With DFT (r2SCAN), we obtain for BaCaMgGa (F-43m) a cell volume V of 513.8 Å³ and a number of atoms in the cell of 16. Calculations on BeMg4S3Te2 (R3m) with DFT (r2SCAN) yield a cell volume V (hexagonal axes) of 748.7 Å³, a number of atoms in the cell of 30 and a volume per atom of 24.96 Å³.